DFT results

Al1 La2 N5 W1 (P1̄, #2) by DFT (r2SCAN) => cell volume 1115 Å³, number of atoms in the cell 72, volume per atom 15.49 Å³
MgPd4Au4 (I4/mmm) by PET-OMat-S (machine-learned potential) => cell volume (18 atoms) 297.9 Å³